{"formula": "TiFeCoAl intermetallic", "sg": "F-43m", "xc": "DD-r2SCANH", "computed E_g [eV]": 0.6}
{"formula": "MnFe3(PO4)4", "sg": "Pmn21", "xc": "r2SCAN+U", "hole mass along the a-axis [m₀]": 4.1, "hole effective mass along the c axis [m₀]": 8.2, "b-axis hole effective mass [m₀]": 8.7}